Formula & Symmetry & Functional & Result \\
\hline
tetragonal Cu$_7$Ag & P4/mmm, #123 & r²SCAN & cell volume 97.68 Å³; number of atoms in the cell 8 \\
orthorhombic MgSn$_2$S$_2$Se & Immm, #71 & GGA-PBEsol & cell volume V (12 atoms) 273.0 Å³ \\
orthorhombic Pb$_4$S$_2$SeTe & Cmmm, #65 & GGA-PBEsol & volume of the conventional unit cell 451.7 Å³; number of atoms in the cell 16; volume per atom 28.23 Å³ \\
trigonal Co$_3$ZnAl$_2$ & P$\bar{3}$m1, #164 & r²SCAN & unit cell volume (6 atoms) 67.74 Å³; volume per atom 11.29 Å³ \\
orthorhombic HgCdSeTe & Pmm2, #25 & PET-OMat-S (machine-learned potential) & unit cell volume 133.8 Å³; number of formula units Z 1 \\
Ge2Sb2Te5 & Cm & PET-OMat-S (machine-learned potential) & cell volume 581.0 Å³; number of formula units Z 2 \\
cubic PtSi & F$\bar{4}$3m, #216 & LDA & volume of the conventional unit cell (8 atoms) 152.6 Å³ \\
cubic Dy$_3$SbO$_6$ & I2$_1$3, #199 & r²SCAN & cell volume V 1209 Å³; number of atoms in the cell 80; volume per atom 15.11 Å³ \\
orthorhombic Cu$_2$Se & Cmcm, #63 & r²SCAN & unit cell volume (Z = 4) 213.9 Å³; volume per atom 17.83 Å³ \\
monoclinic Sr$_2$N$_2$Cl & C2/c, #15 & HSE & cell volume V 400.4 Å³; number of formula units Z 4 \\
monoclinic InGa$_3$N$_3$As & Cm, #8 & PET-OMAD-S (machine-learned potential) & volume of the conventional unit cell (Z = 2) 234.1 Å³; volume per atom 14.63 Å³ \\
TiN & P63/mmc & PET-OMat-S (machine-learned potential) & unit-cell volume (Z = 2) 39.83 Å³ \\
Hf2ZrC2N & P-3m1 & SevenNet-l3i5 (machine-learned potential) & unit cell volume 75.27 Å³; number of atoms in the cell 6 \\
monoclinic NaCa$_3$AlAs$_2$Se$_2$ & P2/m, #10 & r²SCAN+rVV10 & unit cell volume (Z = 2) 437.8 Å³ \\
orthorhombic La$_8$Ir$_{24}$GaAl$_{15}$ & Cmm2, #35 & r²SCAN & unit cell volume 1682 Å³; number of formula units Z 2 \\
hexagonal Ti$_6$BP$_2$ & P$\bar{6}$2m, #189 & PET-OMat-S (machine-learned potential) & volume of the unit cell 126.6 Å³; number of atoms in the cell 9 \\
monoclinic Ca$_3$Mo$_2$O$_9$ & C2/c, #15 & HSE & unit cell volume 675.4 Å³; number of formula units Z 4 \\
olivine-type CaYGaO$_4$ & - & HSEsol & unit cell volume (28 atoms) 383.9 Å³ \\
hexagonal Lu$_6$PdIn$_2$ & P$\bar{6}$2m, #189 & GGA-PBEsol & unit cell volume (Z = 1) 223.4 Å³ \\
orthorhombic KTlHgSnTe$_4$ & I222, #23 & GGA-PBEsol & volume of the unit cell 510.4 Å³; number of formula units Z 2 \\
cubic MgO & Fm$\bar{3}$m, #225 & LDA & unit cell volume (Z = 4) 72.18 Å³ \\
tetragonal GaP & P4$_2$/mnm, #136 & LDA & volume of the conventional unit cell 166.5 Å³; number of atoms in the cell 8 \\
Y3Cu2 & Cmmm & r²SCAN & unit-cell volume (Z = 2) 242.0 Å³; volume per atom 24.20 Å³ \\
Ca2CuGa3 & Cm & r²SCAN & unit-cell volume (12 atoms) 242.5 Å³; volume per atom 20.21 Å³ \\
trigonal Eu$_2$O$_2$Se & P$\bar{3}$m1, #164 & r²SCAN & unit cell volume (5 atoms) 93.24 Å³ \\
pyrochlore La$_2$Hf$_2$O$_7$ & Fd$\bar{3}$m, #227 & HSE & volume of the conventional unit cell 1247 Å³; number of formula units Z 8 \\
orthorhombic NiIr$_2$ & Cmcm, #63 & r²SCAN & volume of the unit cell (12 atoms) 157.1 Å³ \\
KRbCs4Sb2 & P-62m, no. 189 & PET-OMat-S (machine-learned potential) & volume of the conventional unit cell 1296 Å³; number of formula units Z 3 \\
trigonal CoAg$_3$Al$_6$ & P3m1, #156 & r²SCAN & conventional cell volume 163.7 Å³; number of formula units Z 1; volume per atom 16.37 Å³ \\
tetragonal KAgGa$_2$S$_4$ & I$\bar{4}$2m, #121 & mBEEF & unit cell volume 391.6 Å³; number of atoms in the cell 16 \\
rhombohedral PbMgP$_2$S$_6$ & R3, #146 & r²SCAN+rVV10 & cell volume (hexagonal axes, Z = 3) 690.3 Å³ \\
SrInGeH & P3m1 & r²SCAN & cell volume 87.74 Å³; number of atoms in the cell 4 \\